Simulation summary

MgTaCo₄ (No. 216) by r2SCAN => ħω_p 3.24 eV, rms Fermi velocity ⟨v_F²⟩^(1/2) 2.26 ×10⁵ m/s, bulk resistivity × electron mean free path 11.7 ×10⁻¹⁶ Ω m², current spin polarization 1 %
BaMo₃Te₃ (No. 176) by r2SCAN+rVV10 => ħω_p 2.42 eV, rms Fermi velocity ⟨v_F²⟩^(1/2) 3.40 ×10⁵ m/s, bulk resistivity × electron mean free path 37.5 ×10⁻¹⁶ Ω m², min. plasma freq. 0.79 eV, largest intraband plasma frequency 4.04 eV, ρλ product along the best axis 15.9 ×10⁻¹⁶ Ω m²